Calculations on LaTaO4 (Cmc21) (temperature: 1200) with PET-MAD corrected by r2SCAN yield an average coefficient of linear thermal expansion between 300 K and 1200 K from MD simulations using a DFT-corrected machine-learning potential of 8.1 ppm/K and a magnitude of the mean CLTE, 300 K to 1200 K of 8.1 ppm/K.